With HISS, we obtain for Ge substituting for C in Ti2AlC MAX phase in P63/mmc (1 in 8) a density of states within about 0.4 eV of the Fermi energy of 0.291 states/eV per atom.